Al1 Ga2 O6 V1 [C2/c, #15] was studied in r2SCAN + spin-orbit coupling, where its orbital magnetic moment of vanadium with spins along the b axis equals -0.036 μB.
Within r2SCAN + spin-orbit coupling, Hf3NbMn4 [Pmmm] is found to have a m_orb(Nb) for M ∥ c of -0.025 μB and an orbital magnetic moment of niobium with spins along the b axis of -0.026 μB.
LaFeRu [Imma] was studied in r2SCAN + spin-orbit coupling, where its orbital moment of La for a-axis magnetisation equals -0.002 μB and its orbital moment of Fe for a-axis magnetisation equals 0.049 μB.
S8 Sb1 V4 [F-43m, #216] was studied in r2SCAN + spin-orbit coupling, where its orbital moment of V for a-axis magnetisation equals -0.023 μB and its orbital moment of Sb for a-axis magnetisation equals -0.003 μB.